First-principles data

Crystal	Space group	Method	E above hull [meV/atom]	Energy of cohesion [eV per atom]	Fermi-level density of states [per eV per atom]	Bare Sommerfeld coefficient [mJ/(mol K²)]	ρ_calc [g/cm³]
NaLiFe2P2	P4mm	r2SCAN	19	3.65	0.08	1.08	3.55